Computed values

fully quasi-harmonic phonons in HSE06 (with r2SCAN's k-mesh correction) run on B1 baria finished: α_V/3 (300 K, full QHA, HSE06) = 19.5 10⁻⁶/K [observed: linear thermal expansion coefficient 17.8 10⁻⁶/K (B1, 293 to 1148 K)]